First-principles data

1. Y2Co2Ga (Immm), spin polarisation off: DFT-r2SCAN heat of formation -0.26 eV per atom
2. Cr2CF2 (P-3m1): r2SCAN+rVV10 mass per unit volume 4.85 g/cc, decomposition energy ΔE_d (compound minus competing phases) 58 meV per atom, cohesive energy E_c 5.03 eV per atom
3. tetragonal lithium lutetium fluoride: r2SCAN+U mass per unit volume 6.24 g/cc, decomposition energy ΔE_d (compound minus competing phases) -23 meV per atom; vs experiment: density 6.186 g/cm³ (scheelite, 300 K)
4. SrCu2Se2 (I4/mmm): DFT (LDA) lowest optical phonon frequency at Γ (imaginary shown as negative) 79.34 cm^-1
5. RbSeO2F (P21/m): DFT-r2SCAN net spin moment 0.00 Bohr magnetons per atom
6. NbOBr2 (C2): an independent-particle absorption spectrum (r2SCAN+D4, shifted to HSE06's gap) independent-particle electronic dielectric constant 5.49, calculated blueshift of the optical absorption onset from the electronic band gap 0.31 eV
7. LaPd2Pt (P4/mmm): DFT-r2SCAN heat of formation -0.86 eV per atom
8. lead chloride iodide (Cmcm): rev-vdW-DF2 calculated E_g^dir 2.41 eV
9. V3Cr2B12 (R-3m): DFT-r2SCAN mass per unit volume 4.80 g/cc, cohesive energy E_c 6.14 eV per atom, D(E_F) 0.102 per eV per atom
10. δ-TiH2 (Fm-3m): DFT-PBEsol (remark: without LO-TO splitting) highest-frequency Γ mode without LO–TO splitting 1311 cm^-1
11. perovskite-type EuRh3B: DFT-r2SCAN mass per unit volume 10.44 g/cc, decomposition energy ΔE_d (compound minus competing phases) 29 meV per atom, cohesive energy E_c 5.47 eV per atom
12. NaV2F6 (Pmn21): r2SCAN+U mass per unit volume 3.46 g/cc, decomposition energy ΔE_d (compound minus competing phases) 16 meV per atom
13. calcium magnesium nitride (P-3m1), -2.4% (0001) biaxial strain, out-of-plane dimension fixed: DFT (LDA) elastic strain energy 15.59 meV per atom, average of the two in-plane principal stresses (tension taken as positive) -8.575 GPa
14. Na2TaNbO6 (Pm): DFT-PBEsol (remark: doubtful) harmonic mean of the directional hole effective masses 1.681 m0
15. CuScTe2 (P3m1): DFT-r2SCAN calculated E_g^dir 0.94 eV
16. SrCaHf2O6 (I-42m): DFT-r2SCAN (remark: doubtful) harmonic mean of the directional hole effective masses 0.925 m0